crystal & space group & functional & remark & result \\
\hline
monoclinic TmDy2K3Se6 & C2/m & r2SCAN+rVV10 & 4f levels left out & energy above hull (E_hull) 0.0 meV per atom; density 5.34 g/cm³ \\
CoPtNpO6 & P-31c & r2SCAN+U & - & energy above hull (E_hull) 66 meV per atom; density 9.16 g/cm³ \\
Tl2InMoF6 & Pmmn & r2SCAN+U & - & energy above hull (E_hull) 51 meV per atom; density 5.95 g/cm³; E_form (SOC) -2.222 eV per atom \\
Fe2O(CO3)2 & P321 & r2SCAN+U & - & energy above hull (E_hull) 72 meV per atom; density 2.09 g/cm³ \\
trigonal NpCaNaCl6 & P-31c & r2SCAN+rVV10 & - & energy above hull (E_hull) 69 meV per atom; E_coh 4.26 eV per atom; density 3.37 g/cm³; E_form (SOC) -2.442 eV per atom \\
C2H2F5N3S & P21/c & r2SCAN+rVV10 & - & energy above hull (E_hull) 364 meV per atom; E_coh 3.99 eV per atom; density 2.28 g/cm³ \\
trigonal ThInRbCl6 & P-31c & r2SCAN+rVV10 & - & energy above hull (E_hull) 86 meV per atom; E_coh 4.10 eV per atom; density 3.42 g/cm³; E_form (SOC) -2.131 eV per atom \\
Ag2PdCl4 & Cmce & r²SCAN & - & energy above hull (E_hull) 2 meV per atom; E_coh 2.80 eV per atom; density 4.66 g/cm³ \\
orthorhombic Al3PmSrO7 & Cmm2 & r²SCAN & 4f levels left out & energy above hull (E_hull) 7 meV per atom; density 4.45 g/cm³ \\
orthorhombic NpPb2S4 & Pbam & r2SCAN+rVV10 & - & energy above hull (E_hull) 17 meV per atom; E_coh 4.51 eV per atom; density 7.01 g/cm³; E_form (SOC) -1.085 eV per atom \\
orthorhombic VSr5N5 & Pbcm & r²SCAN & - & energy above hull (E_hull) 0.0 meV per atom; E_coh 4.50 eV per atom; density 4.66 g/cm³ \\
monoclinic InSc2K3Te6 & C2/m & r2SCAN+rVV10 & - & energy above hull (E_hull) 50 meV per atom; E_coh 3.64 eV per atom; density 4.62 g/cm³; E_form (SOC) -1.227 eV per atom \\
Ca2SnBr6 & P-31m & r2SCAN+rVV10 & - & energy above hull (E_hull) 14 meV per atom; E_coh 3.66 eV per atom; density 3.82 g/cm³; E_form (SOC) -1.789 eV per atom \\
monoclinic NaRbTe5 & Cm & r2SCAN+rVV10 & - & energy above hull (E_hull) 56 meV per atom; E_coh 2.60 eV per atom; density 4.86 g/cm³; E_form (SOC) -0.526 eV per atom \\
trigonal RuAlSrO6 & P312 & r²SCAN & - & energy above hull (E_hull) 114 meV per atom; E_coh 5.22 eV per atom; density 4.43 g/cm³ \\
Sr2ScAlO5 & Ima2 & r²SCAN & - & energy above hull (E_hull) 0.0 meV per atom; E_coh 6.23 eV per atom; density 4.39 g/cm³ \\
Sr2OSe & P4/nmm & r2SCAN+rVV10 & - & energy above hull (E_hull) 71 meV per atom; E_coh 5.00 eV per atom; density 4.59 g/cm³ \\
orthorhombic UCa2S4 & Pbam & r²SCAN & - & energy above hull (E_hull) 27 meV per atom; E_coh 5.22 eV per atom; density 4.32 g/cm³; E_form (SOC) -2.155 eV per atom \\
rhombohedral CsCmSe2 & R-3m & r2SCAN+rVV10 & - & energy above hull (E_hull) 0.0 meV per atom; E_coh 4.52 eV per atom; density 6.70 g/cm³; total moment μ_tot 0.00 μB per formula unit; E_form (SOC) -1.922 eV per atom \\
monoclinic NpFeBaO5 & C2/c & r2SCAN+U & - & energy above hull (E_hull) 92 meV per atom; density 6.58 g/cm³; E_form (SOC) -2.877 eV per atom \\
rhombohedral TmOCl & R-3m & r2SCAN+rVV10 & 4f levels left out & energy above hull (E_hull) 0.0 meV per atom; density 6.69 g/cm³ \\
Ba2CaCrN4 & Pmmn & r²SCAN & - & energy above hull (E_hull) 96 meV per atom; E_coh 4.60 eV per atom; density 4.89 g/cm³ \\
monoclinic CdAg2SiTeSe3 & Cm & r2SCAN+rVV10 & - & energy above hull (E_hull) 62 meV per atom; E_coh 3.23 eV per atom; density 5.64 g/cm³; E_form (SOC) -0.340 eV per atom \\
trigonal RhBa2 & P-3m1 & r2SCAN+rVV10 & - & energy above hull (E_hull) 54 meV per atom; E_coh 3.56 eV per atom; density 5.03 g/cm³ \\
orthorhombic AmZnLaRaO5 & Fmmm & r²SCAN & - & energy above hull (E_hull) 29 meV per atom; E_coh 5.46 eV per atom; density 9.09 g/cm³; E_form (SOC) -2.881 eV per atom \\
Ta3TeCl7 & P-3m1 & r2SCAN+rVV10 & - & energy above hull (E_hull) 0.0 meV per atom; E_coh 4.79 eV per atom; density 5.91 g/cm³; E_form (SOC) -1.450 eV per atom \\
tetragonal VAlAsO6 & P4_2nm & r2SCAN+U & - & energy above hull (E_hull) 0.0 meV per atom; density 4.98 g/cm³ \\
tetragonal InHgAgF6 & P4_2nm & r²SCAN & - & energy above hull (E_hull) 36 meV per atom; E_coh 3.24 eV per atom; density 6.18 g/cm³; E_form (SOC) -2.008 eV per atom \\
Cu2MnF8 & I-42m & r2SCAN+U & - & energy above hull (E_hull) 117 meV per atom; density 4.85 g/cm³ \\
triclinic C24H32Cl4N8O2Pt & P-1 & r2SCAN+rVV10 & - & energy above hull (E_hull) 295 meV per atom; E_coh 4.56 eV per atom; density 1.78 g/cm³; E_form (SOC) -0.118 eV per atom \\
triclinic AuBiK2Cl6 & P1 & r2SCAN+rVV10 & - & energy above hull (E_hull) 86 meV per atom; E_coh 3.06 eV per atom; density 3.85 g/cm³; E_form (SOC) -1.404 eV per atom \\
orthorhombic PaNiSrS3 & Cmcm & r²SCAN & - & energy above hull (E_hull) 30 meV per atom; E_coh 5.39 eV per atom; density 6.15 g/cm³; E_form (SOC) -1.773 eV per atom \\